Formula	Space group	Case	Theory	Remark	Result
MgHg3S4	P-43m	-	r²SCAN+rVV10	-	shear modulus G 14.3 GPa; E 39.9 GPa; Poisson ratio (ν) 0.39; theoretical density 6.32 g cm⁻³; bulk modulus B 61.4 GPa; universal anisotropy index A^U 1.4
TiMo	Cmmm	-	r2SCAN	-	density of states at the Fermi level 1.09 per eV per atom
CrTe2I	C2/m	-	r²SCAN+rVV10	-	hole mass along an axis tilted 10° from [10−1] 0.27 m_0; hole mass along the b-axis 0.63 m_0; hole effective mass at 21 degrees from the direction perpendicular to the ab plane 0.65 m_0
Ca<sub>3</sub>AuGe<sub>3</sub>	C2/m	-	r2SCAN	-	C<sub>46</sub> 5.5 GPa
BaNbTeO<sub>6</sub>	P-31c	-	r2SCAN	-	magnetic moment 0.00 μ_B/atom
BeSe2	C2/m	at 2 GPa	HSE06	doubtful	cell volume per atom 18.3 Å³ per atom
Cd<sub>3</sub>ZnS<sub>3</sub>Te	P3m1	biaxially strained by -1.5% in the (0001) plane	PBE0	-	calculated band gap 1.19 eV
Sr<sub>3</sub>Pt<sub>2</sub>Ge<sub>4</sub>	C2/m	-	r2SCAN	-	shear modulus G 34.2 GPa; E 87.6 GPa; Poisson ratio (ν) 0.28; theoretical density 7.08 g cm⁻³; bulk modulus B 63.0 GPa; universal anisotropy index A^U 0.51
Ti<sub>0.031</sub>Si<sub>0.969</sub>C	F-43m	random mixed crystal	HSE06	-	calculated band gap 2.31 eV
Hg<sub>2</sub>SnSiAs<sub>4</sub>	I-4	biaxially strained by -1% in the (001) plane	LDA	-	strain energy 1.271 meV/atom; average in-plane stress (tensile positive) -0.773 GPa
Zr<sub>2</sub>SnN	P6<sub>3</sub>/mmc	-	r2SCAN	-	unscreened plasma energy of the conduction electrons 5.41 eV; minimum unscreened plasma energy over polarizations 3.48 eV; ħω of the lowest plasmon 14.70 eV; opaque-surface solar absorptance α<sub>sol</sub> 39 %; T<sub>lum</sub> (film thickness 10 nm) 22 %; spectral extent of optical hyperbolicity 0.00 eV
Mg<sub>12</sub>AgIn<sub>3</sub>	P4/mmm	-	r2SCAN	-	plasma energy 6.39 eV; RMS Fermi velocity 9.71 ×10⁵ m/s; ρλ 12.2 ×10⁻¹⁶ Ω m²; ħω_p,min 5.51 eV; maximum plasma frequency 6.79 eV; electrical resistivity times electron mean free path (ρ·λ) for transport along the best axis 11.0 ×10⁻¹⁶ Ω m²
Ba<sub>3</sub>Lu<sub>4</sub>O<sub>9</sub>	R3	F-for-O substitution, site 9b, x/a = 0.0, y/b = 0.54, z/c = 0.58	r²SCAN with HSE06 band edges	further charges may be stable	E(0/+1) - E<sub>VBM</sub> 4.56 eV
CaRhAs	P2<sub>1</sub>3	-	r2SCAN	-	density of states at the Fermi level 0.23 per eV per atom
MnFe7	I4/mmm	-	r2SCAN	-	normalized volume derivative of the magnetic moment, (V/M)(dM/dV) 0.46; bulk modulus B 165 GPa
TaON	C2/m	-	r2SCAN	-	mean Bader charge on tantalum atoms 2.85 e; mean Bader charge on oxygen atoms -1.24 e; mean Bader charge on nitrogen atoms -1.61 e